Computed values

Calculations on aluminum antimonide with HSE06 with spin-orbit coupling yield a HSE06 direct–fundamental gap difference including SOC of 0.69 eV and a HSE06 band gap reduction due to spin-orbit coupling of 0.23 eV.